DFT results

| compound | space group | system | method | remark | result | experimental value |
|---|---|---|---|---|---|---|
| Cu₅VO₆(AsO₄) | P2₁/c | - | r2SCAN+U | - | density 5.11 g/cm³; energy above competing phases 12 meV/atom | - |
| Fe₂GeO₅ | P1̄ | - | r2SCAN+U | - | density 4.95 g/cm³; energy above competing phases 28 meV/atom | - |
| Ta3P4 | Immm | - | r2SCAN | - | density 10.21 g/cm³; mean distance to the nearest neighbour 2.537 Å; lattice constant a 3.293 Å; lattice constant b 3.319 Å; lattice constant c 19.84 Å; mean distance from the P site to its first shell of neighbours 2.534 Å | - |
| LaMnAs | P4/nmm | - | rVV10 | - | density 6.976 g/cm³; mean distance to the nearest neighbour 2.683 Å; lattice constant a 4.044 Å; lattice constant c 7.823 Å; mean distance from the La site to its 12 nearest neighbours 3.411 Å | - |
| melt-quenched amorphous cobalt-niobium-boron (65 at.% Co, 16 at.% Nb and 19 at.% B) | - | - | r2SCAN | a learned potential made the glass | density 8.443 g/cm³; mean coordination 12.225; mean bond length 2.490 Å; formation energy -0.035 eV/atom | - |
| K₄Pt | P4/mcc | - | r2SCAN+rVV10 | - | density 2.39 g/cm³; cohesive energy 1.89 eV/atom; states at Fermi level 0.49 per eV per atom | - |
| YPO4 | P21/c | - | r2SCAN | - | density 4.49 g/cm³; energy above competing phases 37 meV/atom; cohesive energy 6.39 eV/atom | YPO4 (xenotime (zircon type), I41/amd): density = 4.307 g/cm³ (299 K, X-ray density, X-ray diffraction) |
| ZrNi2Be3 | P6/mmm | - | r2SCAN+rVV10 | - | density 5.86 g/cm³; energy above competing phases -31 meV/atom; cohesive energy 5.02 eV/atom; states at Fermi level 0.55 per eV per atom | - |
| glassy Si₂₉.₁Al₇.₇O₄₉.₉N₁₃.₃ | - | - | r2SCAN+rVV10 | a learned potential made the glass | density 2.67 g/cm³ | - |
| Mo2Cr2C3 | C2/m | - | r2SCAN | - | density 7.440 g/cm³; mean distance to the nearest neighbour 1.996 Å; lattice constant a 10.08 Å; lattice constant b 3.023 Å; lattice constant c 5.081 Å; β of the conventional cell 106.8 ° | - |
| RaAu₂SnS₄ | Pban | - | r2SCAN | - | density 6.30 g/cm³; energy above competing phases 38 meV/atom; cohesive energy 3.77 eV/atom | - |
| SrCuAs | P6₃/mmc | - | r2SCAN | - | density 5.61 g/cm³; energy above competing phases -83 meV/atom; cohesive energy 3.80 eV/atom | - |
| pyroxmangite (manganese(II) metasilicate) | - | - | r2SCAN+U | - | density 3.75 g/cm³; energy above competing phases -5 meV/atom | MnSiO3 (rhodonite, P-1): density = 3.7 g/cm³ |
| ordered Mo₀.₅W₀.₅SeTe | P3m1 | - | r2SCAN+rVV10 | - | density 8.308 g/cm³; mean distance to the nearest neighbour 2.600 Å; lattice constant a 3.419 Å; lattice constant c 13.68 Å; mean distance from the Mo site to its 6 nearest neighbours 2.626 Å | - |
| Bi₂Sb₄As₃Se₃ | P1̄ | - | PBEsol | - | density 7.457 g/cm³; mean distance to the nearest neighbour 2.882 Å; lattice constant a 6.881 Å; lattice constant b 6.931 Å; lattice constant c 7.420 Å; mean distance from Bi to its 6 nearest neighbours 2.992 Å | - |
| ordered In₀.₈₇₅Al₀.₁₂₅Sb | F4̄3m | - | r2SCAN | - | density 5.441 g/cm³; mean distance to the nearest neighbour 2.789 Å; lattice constant a 13.01 Å; mean distance from the Sb site to its 4 nearest neighbours 2.818 Å | - |
| Nd₂N | R3̄m | - | r2SCAN | - | density 6.84 g/cm³; energy above competing phases 42 meV/atom; states at Fermi level 0.37 per eV per atom | - |
| KNbAs₂O₈ | P2₁/c | - | r2SCAN | - | density 3.48 g/cm³; energy above competing phases 9 meV/atom; cohesive energy 4.90 eV/atom | - |
| Na₂CuTiO₄ | P1̄ | - | r2SCAN+U | - | density 4.32 g/cm³; energy above competing phases 29 meV/atom | - |
| Y₃Cu₅ | Cmcm | - | LDA | - | density 6.82 g/cm³; energy above competing phases 23 meV/atom; states at Fermi level 0.56 per eV per atom | - |
| elemental lead | Im3̄m | +1% uniaxial strain along [001] | r2SCAN | - | density 11.12 g/cm³; mean distance to the nearest neighbour 3.426 Å; shortest distance from Pb to its first shell of neighbours 3.426 Å; longest distance from Pb to its first shell of neighbours 3.426 Å; mean transverse strain -0.606 % | unstrained Pb (Fm-3m): density = 11.35 g/cm³ (rolled) |
| glassy Sn-Zn-In-Mg-O (cation ratio Sn:Zn:In:Mg = 28:27:23:22) | - | - | r2SCAN+rVV10 | a learned potential made the glass | density 5.981 g/cm³; Young's modulus 117.331 GPa; mean coordination of the cations 5.249; mean bond length 2.073 Å; formation energy -1.931 eV/atom | - |
| YGa₃O₆ | I4₁/acd | - | r2SCAN | - | density 5.78 g/cm³; energy above competing phases 96 meV/atom; cohesive energy 5.45 eV/atom | - |
| AuTaN₂ | P4₂/mcm | - | r2SCAN | - | density 10.31 g/cm³; energy above competing phases 577 meV/atom; cohesive energy 5.48 eV/atom | - |